At the DFT (PBEsol) level, AgCu2Ni [P4/mmm] shows a ΔHf of 0.14 eV per atom.